Computed values

tetragonal SrPdF4 in I4/mcm was studied in r²SCAN (remark: By 300 K the gap moves by over half of itself, which is too much for a theory of second order), where its Fröhlich polaron binding energy E_p (hole) equals 389 meV and its Fröhlich polaron binding energy E_p (electron) equals 232 meV.